formula	space group	case	method	remark	result	measured
La$_{0.25}$Bi$_{0.75}$VO$_4$	I4$_1$/amd, #141	random mixed crystal	HSE06	-	computed bandgap 4.08 eV	-
Ti$_3$Rh$_2$Pt	P4/mmm, #123	-	r²SCAN	-	ρλ along the c-axis 7.042 10⁻¹⁶ Ω m²	-
TaMo$_3$S$_7$Se	P3m1, #156	P dopant on a Se site, 1-in-4 replacement	r2SCAN+D3(BJ)	-	energy of substitution 1.42 eV	-
CsCaIBr2	I4/mcm	-	r2SCAN0	-	enthalpy of formation -2.20 eV per atom	-
RuIr$_4$	I4/m, #87	-	r²SCAN	-	density of states at the Fermi level with spin-orbit coupling 0.85 per eV per atom; atomization energy per atom with SOC 6.37 eV per atom	-
Ga$_8$PAs$_5$Sb$_2$	Pmm2, #25	-	r²SCAN	-	length of lattice vector a 4.078 Å; unit cell dimension b 8.158 Å; lattice parameter c 11.50 Å	-
Pb$_5$ZrTi$_4$O$_{15}$	Cmm2, #35	Tl dopant on a Pb site, crystallographic site 2a located at 0, 0, 0	HSE06	-	(1+/1−) thermodynamic transition level above the valence band edge 0.66 eV; (1+/1−) thermodynamic transition level below the conduction band edge 2.54 eV	-
Al$_4$GeO$_8$	C2/m, #12	F dopant on an O site, lattice site 4i, frac. coords [0.17, 0, 0.22]	r2SCAN with HSE06 band edges	-	(1+/1−) thermodynamic transition level above the valence band edge 4.99 eV; (1+/1−) thermodynamic transition level below the conduction band edge 0.96 eV	-
InGe$_2$NbO$_8$	I-4m2, #119	-	HSE06	-	computed minimum direct energy gap 4.69 eV; computed E$_{gap}$ with SO coupling 4.69 eV	-
CrRh$_6$Ir	P4/mmm, #123	-	r²SCAN	-	worst-axis resistivity scaling figure of merit ρ$_0$ × λ 8.45 ×10⁻¹⁶ Ω m²	-
HfNbGe	Pnma, #62	-	r²SCAN	-	V$_{zz}$ at the Hf nucleus 4.39 ×10²¹ V/m²; hafnium electric field gradient (EFG) asymmetry parameter 0.39; absolute value of eQV_zz/h at the hafnium nucleus 358 MHz; Hf NQR frequency ν$_{NQR}$ (highest line) 75.5 MHz; V$_{zz}$ at the Nb nucleus -2.47 ×10²¹ V/m²; niobium electric field gradient (EFG) asymmetry parameter 0.06	-
Ta$_3$Co$_5$B$_2$	P4/mbm, #127	-	r²SCAN	-	1D u$_{rms}$(Ta) at 298 K 0.053 Å; 1D u$_{rms}$(Co) at 298 K 0.063 Å; 1D u$_{rms}$(B) at 298 K 0.073 Å	-
SrPdF6	R-3m	-	PET-MAD-S 1.6+D3(BJ) (machine-learned potential)	-	min. optical phonon freq. at Γ (imag. as negative) -100.1 cm^-1	-
Ca$_2$ZnWO$_6$	C2/m, #12	-	r²SCAN	-	hole Fröhlich parameter α$_h$ 2.83; polaron binding energy for holes 189 meV; mean longitudinal optical phonon energy 63 meV	-
NaPtF$_6$	R-3, #148	-	r²SCAN	-	N(E$_F$) 0.33 per eV per atom	-
Zr3Te2S4	P3m1	-	r2SCAN+rVV10	-	interband absorption onset energy 0.61 eV; solar absorptance of an opaque sample 63 %; daylight transmission at 10 nm thickness 53 %; width of the photon-energy range with hyperbolic dispersion 0.00 eV; average interband ε₂ between 800 and 2500 nm 8.7	-
BaTiF6	R-3m	electrons	r2SCAN+SOC	The electrons are so heavy that they may hop rather than move in bands, which the calculation assumes	S (900 K, doping 1e+18 cm⁻³) -880 μV/K; S (900 K, doping 1e+19 cm⁻³) -681 μV/K; S (900 K, doping 1e+20 cm⁻³) -483 μV/K; S (900 K, doping 1e+21 cm⁻³) -283 μV/K	-
Rb$_4$Y$_3$ScTe$_8$	R-3m, #166	-	r2SCAN+rVV10	-	computed E$_{gap}$ with SO coupling 1.15 eV	-
TaPdGe	Pnma	-	r²SCAN	-	average interband ε₂ between 800 and 2500 nm 28	-
SrPtGa$_3$	I4mm, #107	at p = 5 GPa	BEEF-vdW	-	mean atomic volume 20.0 A^3/atom	-
Hf$_4$Zn$_2$N	Fd-3m, #227	-	r2SCAN+rVV10	-	bulk elastic modulus 153 GPa	-
ZrOS	P2$_1$3, #198	-	r²SCAN	-	E$_{hull}$ 0.0 meV/atom; atomization energy per atom 6.63 eV per atom; theoretical density 4.94 g/cm3	density = 4.87 g/cm³ (cubic)
AgGaSeS	Cc, #9	n-type carriers	r2SCAN+SOC	-	(PF/τ)_max (300 K) 1.5 ×10¹⁰ W/(m K² s); (PF/τ)_max (600 K) 4.1 ×10¹⁰ W/(m K² s); (PF/τ)_max (900 K) 7.2 ×10¹⁰ W/(m K² s)	-
Ba$_2$YCo$_2$F$_{11}$	P3$_2$, #145	-	r2SCAN+U	-	average atomic basin volume of barium from Bader analysis 23.5 Å^3; average atomic basin volume of yttrium from Bader analysis 12.2 Å^3; average atomic basin volume of cobalt from Bader analysis 9.7 Å^3; average atomic basin volume of fluorine from Bader analysis 14.0 Å^3	-